When the Al–Ta complex (Al_Zr–Ta_Hf) in HfZrO4 (space group Pc) (ordered alloy phase) is calculated with hybrid DFT (HSE06) (remark: the host may rearrange around Al_Zr–Ta_Hf(+2)), the double donor level (2+/+) above Ev is 0.41 eV and the double donor level (2+/+) below Ec is 5.17 eV. When Ba2RuO5 (space group P4/mmm) is calculated with DFT (r2SCAN), the bulk-to-shear modulus ratio is 2.14, the P-wave velocity VP is 4.66 km/s, the speed of sound (transverse waves) is 2.50 km/s, the Debye velocity is 2.79 km/s, the θ_Debye is 325 K and the glass limit of κ_lat is 0.82 W m⁻¹ K⁻¹. When Y2HfO5 (space group Pnma) is calculated with DFT (r2SCAN), the bulk modulus B0 is 160 GPa. We ran r2SCAN+rVV10 on TlMnScTe3 (space group Cmcm) and found that its Mn–Te nearest-neighbor distance is 2.66 angstrom, its Sc–Te nearest-neighbor distance is 2.96 angstrom and its Tl–Te nearest-neighbor distance is 3.49 angstrom.